First-principles data

Within r²SCAN, Ag<sub>2</sub>Ga<sub>2</sub>SSe<sub>3</sub> (C2, monoclinic) (biaxial ε<sub>∥</sub> = -0.8%, (001) plane) is found to have a calculated lowest direct band-gap energy E<sub>dir</sub> of 1.065 eV.
CaPdAuGe (P4/nmm, tetragonal) was studied in r²SCAN, where its ρλ along the worst axis equals 16.0 ×10⁻¹⁶ Ω m².
Within r²SCAN+rVV10, the (061) surface of In<sub>4</sub>Bi<sub>3</sub> (Cmcm, orthorhombic) (remark: perhaps lowered by a distortion) is found to have a specific surface energy of 0.53 J m⁻².
Within r²SCAN+U, Ca<sub>2</sub>CuRuO<sub>6</sub> (P2<sub>1</sub>/c, monoclinic) is found to have a site-projected magnetic moment of Cu of -0.84 μB and a site-projected magnetic moment of Ru of 1.34 μB.
Within r²SCAN, BaMnAsF (P4/nmm, tetragonal) is found to have a MFA critical temperature T<sub>c</sub> of 1070 K, a Curie–Weiss θ of -2100 K and a magnon band width of 121 meV.
NaBeAs (P6<sub>3</sub>/mmc, hexagonal) was studied in M06-2X, where its calculated lowest direct band-gap energy E<sub>dir</sub> equals 4.353 eV.
N-type carriers in LaIrSi-type BaPtAs was studied in r²SCAN + spin-orbit coupling (remark: The undoped crystal's own electrons and holes change the coefficient by 10 μV/K or more up to 10²¹ per cm³ at 300 K, up to 10²¹ at 600 K and up to 10²¹ at 900 K, and the second set's often at heavier doping and lower temperature too. Those values, of which some even have their sign reversed, hang on the overlap, and on giving electrons and holes the same relaxation time. r2SCAN can close a real gap. HSE06 gives these bands no gap), where its thermoelectric power at 600 K and a carrier density of 1e+18 cm⁻³ equals 9 μV K⁻¹, its thermoelectric power at 600 K and a carrier density of 1e+19 cm⁻³ equals 9 μV K⁻¹, its thermoelectric power at 600 K and a carrier density of 1e+20 cm⁻³ equals 5 μV K⁻¹ and its thermoelectric power at 600 K and a carrier density of 1e+21 cm⁻³ equals -33 μV K⁻¹.
Within HSE06, calcium orthotellurate (P2<sub>1</sub>/c, monoclinic) is found to have an electronic contribution to the dielectric constant of 3.29, a refraction index of 1.81, a birefringence Δn of 0.018, an electronic zero-frequency reflectivity R(0) of 0.084 and an optical polarizability of 13.4 Å³ per formula unit.
Within LDA, ScNiC<sub>2</sub> (Amm2, orthorhombic) is found to have a density of states within about 0.2 eV of the Fermi energy of 0.356 states/eV per atom, an average v<sub>F</sub> of 3.058 10⁵ m/s, an arithmetic mean of the Voigt and Reuss shear moduli of 113.1 GPa, a Young's modulus E in the Hill approximation of 285.7 GPa, a polycrystalline Poisson's ratio ν (Hill average) of 0.263 and a polycrystalline longitudinal sound velocity of 8.166 km/s.
Ba<sub>4</sub>BiAsO (I4mm, tetragonal) was studied in HSE06, where its calculated bandgap equals 1.12 eV.
In2CS (P-4m2) was studied in PET-OMat-S (machine-learned potential), where its lowest zone-centre optic mode frequency (negative when imaginary) equals 96.84 cm⁻¹.
In2GaS (Cmcm) (-3% biaxial strain in the (010) plane) was studied in HSE06, where its atomic volume equals 21.8 Å^3/atom.
Within SevenNet-l3i5+D3(BJ) (machine-learned potential), SrVF<sub>6</sub> (R-3m, rhombohedral) (biaxial ε<sub>∥</sub> = +2%, (11-20) plane) is found to have a strain-induced change in total energy of 1.869 meV per atom and a half-trace of the in-plane stress tensor (compression negative) of 1.042 GPa.
Within r²SCAN, InCr<sub>5</sub>S<sub>8</sub> (C2/m, monoclinic) is found to have an electron density-of-states effective mass of 3.6 m0, a N<sub>C</sub> (300 K) of 1.7e+20 per cm³, an E(next same-spin CB) − E(lowest CB) of 0.00 eV, a hole effective mass of 2.0 m0, a hole density-of-states effective mass of 2.7 m0 and a VB effective density of states at 300 K of 1.1e+20 per cm³.
As measured, CuCr2O4 (phase not stated) has a density of 5.4 g/cm³ (tetragonal crystals). copper(II) chromite (Pnma, orthorhombic) was studied in r²SCAN+U, where its density ρ equals 5.48 g/cm³.
Within r²SCAN, K<sub>3</sub>Ca<sub>2</sub>SbO<sub>6</sub> (C2/m, monoclinic) is found to have a d<sub>NN</sub>(Sb–O) of 2.04 Å, a d<sub>NN</sub>(Ca–O) of 2.37 Å and a d<sub>NN</sub>(K–O) of 2.66 Å.
Within r²SCAN, Au4In (C2/m) is found to have a plasma energy ħω_p of 8.24 eV, an RMS Fermi velocity of 12.9 ×10⁵ m/s, a product of resistivity and mean free path of 9.66 ×10⁻¹⁶ Ω m², a smallest principal plasma frequency of 8.19 eV, a maximum Drude plasma frequency of 8.29 eV and a ρλ product along the best axis of 9.59 ×10⁻¹⁶ Ω m².
Within r²SCAN+rVV10, a-Ta<sub>10.1</sub>Nb<sub>9.2</sub>Ti<sub>7.7</sub>Ga<sub>3.7</sub>O<sub>69.3</sub> (remark: a learned potential made the glass) is found to have a specific heat capacity in the harmonic approximation at 100 K of 0.170 kJ/(kg K), a specific heat capacity in the harmonic approximation at 150 K of 0.256 kJ/(kg K), a specific heat capacity in the harmonic approximation at 200 K of 0.324 kJ/(kg K), a specific heat capacity in the harmonic approximation at 250 K of 0.375 kJ/(kg K), a specific heat capacity in the harmonic approximation at 300 K of 0.413 kJ/(kg K) and a specific heat capacity in the harmonic approximation at 400 K of 0.464 kJ/(kg K).
Within r²SCAN, Sc<sub>2</sub>Cd<sub>2</sub>C (R-3m, rhombohedral) is found to have a heat of formation of -0.42 eV per atom.
Within r²SCAN, the (010) surface of Ag<sub>2</sub>HgGeS<sub>4</sub> (Pc, monoclinic) (terminated by 2 S, with AgHg beneath) is found to have a tensile surface stress τ averaged over in-plane directions of 0.3 N/m.
Within r²SCAN, La<sub>5</sub>PdIn<sub>4</sub> (P4/mmm, tetragonal) is found to have an imaginary dielectric function ε<sub>2</sub> (interband only) at 3 eV of 9.7 and an imaginary dielectric function ε<sub>2</sub> (interband only) at 5 eV of 7.5.
Within r²SCAN+rVV10, SnMoN (P4/nmm) is found to have a heat of formation of 0.11 eV per atom.
In the lab, bulk LiCl (NaCl structure, Fm-3m) shows a band gap of 9.5 eV (approximate value). The (101) surface of LiCl (P42/mnm) (10.1 Å film) was studied in HSE06, where its calculated bandgap equals 6.95 eV.
TaW<sub>6</sub>Mo (P4/mmm, tetragonal) was studied in r²SCAN, where its R(450 nm) equals 53 %, its R(550 nm) equals 55 %, its R(633 nm) equals 58 % and its R(650 nm) equals 58 %.
BaLa<sub>2</sub>O<sub>4</sub> (Pnma, orthorhombic) was studied in r²SCAN, where its dS/dΩ of the strongest Raman line with ω > 50 cm⁻¹ equals 60.9 10⁻⁹ per cm and steradian, its differential Raman cross-section per unit volume summed over all non-LO lines above 50 cm⁻¹ equals 537.6 10⁻⁹ per cm and steradian, its strongest-peak-to-total Raman area ratio A<sub>peak</sub>/A<sub>total</sub> equals 11 % and its frequency of the highest optical mode at q = 0 neglecting LO–TO splitting equals 538 cm⁻¹.
CaRu<sub>2</sub>As<sub>2</sub> (I4/mmm, tetragonal) was studied in r²SCAN, where its centroid of the Ca-projected phonon DOS equals 146 cm⁻¹, its centroid of the Ru-projected phonon DOS equals 180 cm⁻¹ and its centroid of the As-projected phonon DOS equals 202 cm⁻¹.
Within PBEsol, LiSnCl3 (P1) is found to have an atomic volume of 27.4 Å^3/atom.
Within AM05, RbKAs<sub>2</sub>F<sub>8</sub> (C2, monoclinic) is found to have a calculated lowest direct band-gap energy E<sub>dir</sub> of 4.923 eV.
Within PET-OMAD-S (machine-learned potential), Zn<sub>2</sub>AlPN<sub>4</sub> (I-4, tetragonal) is found to have a C<sub>44</sub> of 147.9 GPa, a polycrystalline Poisson's ratio ν (Hill average) of 0.264, a polycrystalline longitudinal sound velocity of 8.271 km/s, an aggregate shear-wave velocity V<sub>S</sub> of 4.680 km/s and an elastic Debye temperature θ<sub>D</sub> of 710.6 K.
Within r²SCAN, BaTaSbO<sub>6</sub> (P-31c, trigonal) is found to have an electron density-of-states effective mass of 1.7 m0, a N<sub>C</sub> (300 K) of 5.6e+19 per cm³, an E<sub>CB2</sub> − E<sub>CB1</sub> of 0.00 eV, a hole effective mass of 2.8 m0, a hole density-of-states effective mass of 2.7 m0 and a VB effective density of states at 300 K of 1.1e+20 per cm³.
Mg<sub>6</sub>SO<sub>3</sub>Se<sub>2</sub> (P1, triclinic) was studied in r²SCAN, where its lattice parameter a equals 6.189 Å, its unit-cell parameter b equals 6.218 Å, its c-axis lattice parameter equals 6.414 Å, its density ρ equals 3.070 g/cm³, its nearest-neighbor distance averaged over all atoms equals 2.112 Å and its shortest S–neighbor distance in the first coordination shell equals 2.368 Å.
Within r²SCAN, GdSc<sub>3</sub>O<sub>6</sub> (P6<sub>3</sub>/m, hexagonal) is found to have a density ρ of 4.94 g/cm³, an energy above the convex hull of competing phases of 37 meV per atom and a cohesion energy of 7.11 eV per atom.